| Compound | Space group | Method | Cell volume V (9 atoms) [Å³] |
|---|---|---|---|
| B6ScV2 | No. 191 | DFT-PBE | 76.32 |